Simulation summary

hexagonal ArHfCl₃ (P6₃/mmc)
functional: r2SCAN+rVV10
width of the clear window above the lowest plasmon: 3.22 eV
width of the hyperbolic range of photon energy: 2.05 eV
chroma C*: 47
lightness L*: 59
redness a*: 2
yellowness b*: 47

orthorhombic Ca₅Ga₂N₄ (Cmce)
functional: r2SCAN
width of the clear window above the lowest plasmon: 0.43 eV
width of the hyperbolic range of photon energy: 1.05 eV
chroma C*: 5
lightness L*: 55
redness a*: 1
yellowness b*: -5

rhombohedral YHfN₂ (R-3m)
functional: r2SCAN
width of the clear window above the lowest plasmon: 0.54 eV
width of the hyperbolic range of photon energy: 0.00 eV
chroma C*: 95
lightness L*: 86
redness a*: -4
yellowness b*: 95

tetragonal Li₄IrH₄ (I4/m)
functional: r2SCAN+rVV10
width of the clear window above the lowest plasmon: 0.67 eV
width of the hyperbolic range of photon energy: 0.67 eV
chroma C*: 19
lightness L*: 62
redness a*: -7
yellowness b*: 17

K2BH4 (P3m1)
functional: r2SCAN+rVV10
width of the clear window above the lowest plasmon: 4.83 eV
width of the hyperbolic range of photon energy: 1.63 eV
chroma C*: 35
lightness L*: 59
redness a*: 10
yellowness b*: 34

WI2F6 (Cmmm)
functional: r2SCAN
width of the clear window above the lowest plasmon: 2.15 eV
width of the hyperbolic range of photon energy: 3.36 eV
chroma C*: 2
lightness L*: 65
redness a*: 1
yellowness b*: 1

hexagonal KGaAs (P-6m2)
functional: r2SCAN
width of the clear window above the lowest plasmon: 0.25 eV
width of the hyperbolic range of photon energy: 0.24 eV
chroma C*: 12
lightness L*: 55
redness a*: -3
yellowness b*: -12

orthorhombic Y₂ThSe₄ (Cmmm)
functional: r2SCAN+rVV10
width of the clear window above the lowest plasmon: 0.00 eV
width of the hyperbolic range of photon energy: 0.00 eV
chroma C*: 22
lightness L*: 38
redness a*: 7
yellowness b*: -21

tetragonal MgBiSb₂ (P4/mmm)
functional: r2SCAN+rVV10
width of the clear window above the lowest plasmon: 0.00 eV
width of the hyperbolic range of photon energy: 0.00 eV
chroma C*: 2
lightness L*: 97
redness a*: 0.00
yellowness b*: 2

LiCaHg (Pnma)
functional: r2SCAN
width of the clear window above the lowest plasmon: 0.00 eV
width of the hyperbolic range of photon energy: 0.00 eV
chroma C*: 1
lightness L*: 90
redness a*: -1
yellowness b*: -1

hexagonal CaHg₂ (P6/mmm)
functional: r2SCAN
width of the clear window above the lowest plasmon: 0.00 eV
width of the hyperbolic range of photon energy: 0.09 eV
chroma C*: 12
lightness L*: 83
redness a*: 8
yellowness b*: 9

tetragonal BaCdSb₂ (I4/mmm)
functional: r2SCAN
width of the clear window above the lowest plasmon: 0.00 eV
width of the hyperbolic range of photon energy: 1.12 eV
chroma C*: 12
lightness L*: 64
redness a*: -2
yellowness b*: -12

orthorhombic cupric selenide (CuSe) (Cmcm)
functional: r2SCAN+rVV10
width of the clear window above the lowest plasmon: 0.00 eV
width of the hyperbolic range of photon energy: 0.52 eV
chroma C*: 13
lightness L*: 63
redness a*: -11
yellowness b*: 7

RbNaBi2 (P4/mmm)
functional: r2SCAN+rVV10
width of the clear window above the lowest plasmon: 0.00 eV
width of the hyperbolic range of photon energy: 2.12 eV
chroma C*: 1
lightness L*: 87
redness a*: 0.00
yellowness b*: -1

Sc4Se5 (I4/m)
functional: r2SCAN
width of the clear window above the lowest plasmon: 0.00 eV
width of the hyperbolic range of photon energy: 0.00 eV
chroma C*: 10
lightness L*: 52
redness a*: -7
yellowness b*: -8

orthorhombic KHg₂ (Imma)
functional: r2SCAN
width of the clear window above the lowest plasmon: 0.31 eV
width of the hyperbolic range of photon energy: 0.01 eV
chroma C*: 16
lightness L*: 58
redness a*: 10
yellowness b*: -13

Cs2Ag2Cl (P4/mmm)
functional: r2SCAN
width of the clear window above the lowest plasmon: 1.10 eV
width of the hyperbolic range of photon energy: 2.32 eV
chroma C*: 17
lightness L*: 76
redness a*: -4
yellowness b*: 17

ThPt2 (I4/mmm)
functional: r2SCAN
width of the clear window above the lowest plasmon: 0.00 eV
width of the hyperbolic range of photon energy: 0.00 eV
chroma C*: 4
lightness L*: 77
redness a*: 1
yellowness b*: 4

tetragonal CsCuICl₂ (I4/mcm)
functional: r2SCAN+rVV10
width of the clear window above the lowest plasmon: 0.20 eV
width of the hyperbolic range of photon energy: 1.71 eV
chroma C*: 29
lightness L*: 40
redness a*: 29
yellowness b*: 1

K8OF3 (R-3m)
functional: r2SCAN+rVV10
width of the clear window above the lowest plasmon: 7.43 eV
width of the hyperbolic range of photon energy: 1.72 eV
chroma C*: 29
lightness L*: 58
redness a*: 20
yellowness b*: 21

orthorhombic AgBaO₂ (Cmcm)
functional: r2SCAN+rVV10
width of the clear window above the lowest plasmon: 0.31 eV
width of the hyperbolic range of photon energy: 2.09 eV
chroma C*: 27
lightness L*: 65
redness a*: 1
yellowness b*: 27

ReO2F2 (P4/mmm)
functional: r2SCAN+rVV10
width of the clear window above the lowest plasmon: 1.11 eV
width of the hyperbolic range of photon energy: 1.79 eV
chroma C*: 60
lightness L*: 48
redness a*: 53
yellowness b*: 28

trigonal NaCu₂S₂ (P-3m1)
functional: r2SCAN
width of the clear window above the lowest plasmon: 0.18 eV
width of the hyperbolic range of photon energy: 0.56 eV
chroma C*: 1
lightness L*: 39
redness a*: 1
yellowness b*: 1

tetragonal LuHBr (P4/nmm)
functional: r2SCAN+rVV10
width of the clear window above the lowest plasmon: 0.08 eV
width of the hyperbolic range of photon energy: 0.24 eV
chroma C*: 11
lightness L*: 62
redness a*: -10
yellowness b*: 6